DFT results

Compound, Space group, Method, Result
UH8C14O6, C2/m, r2SCAN+rVV10, overall nucleus-to-nucleus thickness of the 2D sheet 3.32 angstrom; centre-to-centre layer separation in the crystal 4.25 angstrom; closest interlayer contact distance 2.33 angstrom
GaAlSeS, No. 156, r2SCAN+rVV10, overall nucleus-to-nucleus thickness of the 2D sheet 4.67 angstrom; layer strain upon isolation from the bulk -0.2 %; centre-to-centre layer separation in the crystal 7.95 angstrom; closest interlayer contact distance 3.91 angstrom
FrCoP, C2/m, r2SCAN+rVV10, overall nucleus-to-nucleus thickness of the 2D sheet 6.16 angstrom; centre-to-centre layer separation in the crystal 11.45 angstrom; closest interlayer contact distance 5.20 angstrom
LaBi3O4I4, No. 38, r2SCAN+rVV10, overall nucleus-to-nucleus thickness of the 2D sheet 6.18 angstrom; layer strain upon isolation from the bulk -0.2 %; centre-to-centre layer separation in the crystal 9.24 angstrom; closest interlayer contact distance 4.20 angstrom
RuBrCl5, C2/c, r2SCAN+rVV10, overall nucleus-to-nucleus thickness of the 2D sheet 4.07 angstrom; centre-to-centre layer separation in the crystal 5.30 angstrom; closest interlayer contact distance 3.27 angstrom